Simulation summary

crystal, symmetry, system, theory, margin from the conduction edge up to the lowest empty d level by G0W0 from HSE06 [eV]
rutile-type cobalt(II) fluoride, -, start: HSE06, spin-polarised G0W0@HSE06, 0.82
MnV2O4, "I41/amd, tetragonal", start: HSE06, spin-polarised G0W0@HSE06, 0.00
perovskite rubidium manganese fluoride, -, -, spin-polarised G0W0@HSE06, 2.61
CrAsO4, I41md, start: HSE06, spin-polarised G0W0@HSE06, 2.44
Ag3Co2F7, "P1, triclinic", start: HSE06, spin-polarised G0W0@HSE06, 2.97